First-principles data

- ErPd3Zn2 (#164), (01-12) face: r2SCAN WF 4.09 eV
- MgIn3 (#221), (111) face, top layer MgIn3, then MgIn3: r2SCAN WF 3.88 eV
- Ta4WSe10, sheet: r2SCAN+SOC WF 5.41 eV
- Hf4CN (I41md), (100) surface, 7.5 Å film: PBEsol WF 3.56 eV
- Y2ScIrGa3Ge2 (#38), (001) face, top layer 2 Ge, then Sc: r2SCAN WF 4.64 eV
- Fe5Co4 (#139), (210) face: r2SCAN WF 4.28 eV
- CsRh2As2 (I4/mmm), (101) surface, 7.7 Å film: TM WF 3.81 eV
- Mo5SiB2 (I4/mcm), (001) surface, ending in Si over 2 Mo: r2SCAN WF 4.82 eV
- BaAg2GaSn (#44), (112) face, top layer a half layer of Ga, then BaSn: r2SCAN WF 3.31 eV
- Zr6Pd7Al16 (Fm-3m), (110) surface, ending in 2 Al over 2 Zr: r2SCAN WF 4.11 eV
- BaSrCu2O4 (P4/mmm), (201) surface: r2SCAN WF 3.65 eV
- Ca6IrAg5 (#65), (100) face, 7.6 Å thick: PBEsol WF 3.00 eV
- SrMgAl4 (#191), (10-10) face, 4.0 Å thick: optB88-vdW WF 4.65 eV
- Magnéli phase V4O7, (214) face, top layer 1.5 O (out of 2 O), then 0.5 O (out of 2 O) and V4O3: r2SCAN WF 5.00 eV
- Ca5Au2Tl4 (#55), (100) face: r2SCAN WF 3.19 eV
- YAl, (001) film, about 11 Å thick, with Ga for the outermost Al: HISS WF 3.40 eV
- V4WRu (#123), (101) face, 11.3 Å thick: r2SCAN+SOC WF 3.87 eV
- cubic Laves phase YCo2 (Fd-3m), (331) surface: r2SCAN WF 3.17 eV
- Ca4PtO6 (#167), (01-12) face, top layer a half layer of O, then a half layer of PtO and Ca: r2SCAN WF 5.15 eV
- Zr3InN (Cmcm), (001) surface, ending in Zr over N: r2SCAN WF 3.53 eV
- NaZn2Al4 (#65), (110) face: r2SCAN WF 3.30 eV
- LaY5Al4 (#123), (101) face, 10.5 Å thick: HSE12 WF 3.51 eV
- Sc3ZrO (#8), (001) face, top layer Zr, then Sc: r2SCAN WF 3.59 eV
- Zr2FePdBi2 (I-42d), (001) surface, ending in FePd over Zr2Bi2: r2SCAN WF 3.57 eV